DFT results

RbCu2I3 [Cmcm, #63]; rev-vdW-DF2; volume of the unit cell 810.0 Å³; number of formula units Z 4
ZrTa2N4 [Cmcm, #63]; r2SCAN; volume of the unit cell (28 atoms) 313.0 Å³
Zr2Ga [I4/mcm, #140]; r2SCAN; cell volume V (Z = 4) 244.1 Å³; volume per atom 20.34 Å³
Ba2SH2 [I4/mmm, #139]; r2SCAN; unit cell volume (10 atoms) 229.0 Å³
CuGaCd [Pmmm]; PBEsol; conventional cell volume 52.62 Å³; number of atoms in the cell 3
Y2IrNi [P21/m, #11]; r2SCAN; unit cell volume 166.6 Å³; number of formula units Z 2; volume per atom 20.83 Å³
Ga2AlN3 [C2221, #20]; PBEsol; cell volume V (Z = 4) 265.7 Å³
Li4NbO5 [P1, #1]; r2SCAN; unit cell volume (Z = 2) 187.2 Å³
Ca3CuIn3Si2 [P-62m, #189]; PBEsol; volume of the unit cell 195.9 Å³; number of atoms in the cell 9
Sb3Te4 [P63/m, #176]; HSE06; unit cell volume 477.0 Å³; number of formula units Z 2
perovskite barium zirconium sulfide [Pnma, #62]; r²SCAN-L; volume of the unit cell 499.8 Å³; number of formula units Z 4
gamma-magnesium silver antimonide; PBEsol; unit cell volume 271.0 Å³; number of formula units Z 4
Mg2CdO3 [P-3m1]; HSE12; volume of the unit cell 62.83 Å³; number of atoms in the cell 6
ordered Mg0.75Zn0.25O [Pm-3m, #221]; PBE+D3(BJ); unit cell volume (8 atoms) 75.63 Å³
WCoIr [Imma]; PBEsol; unit cell volume 161.1 Å³; number of atoms in the cell 12; volume per atom 13.42 Å³
Mn3Cr(PO4)6 [R3, #146]; r2SCAN; cell volume (hexagonal axes) 1210 Å³; number of formula units Z 3
CuPdTeO6 [C2/c, #15]; r²SCAN+U; volume of the unit cell 400.7 Å³; number of atoms in the cell 36
Ti4Rh7Si6 [Im-3m]; r2SCAN; unit-cell volume (34 atoms) 480.8 Å³
rock-salt LaP [Fm-3m]; r2SCAN; volume of the conventional unit cell 223.8 Å³; number of formula units Z 4
LuNbSe4 [C2/c, #15]; PBEsol; cell volume 557.6 Å³; number of atoms in the cell 24
Y3PS3 [Pm-3m, #221]; r2SCAN; unit cell volume (7 atoms) 170.7 Å³
orthorhombic GeS [Pnma]; PBE+rVV10L; volume of the conventional unit cell (8 atoms) 166.5 Å³; volume per atom 20.81 Å³
Ni(NO3)2 [Pmn21]; r²SCAN+U; volume of the unit cell 463.7 Å³; number of formula units Z 4
BaCaSn2O6 [Imm2, #44]; r²SCAN+D3(BJ); cell volume V 265.2 Å³; number of formula units Z 2; volume per atom 13.26 Å³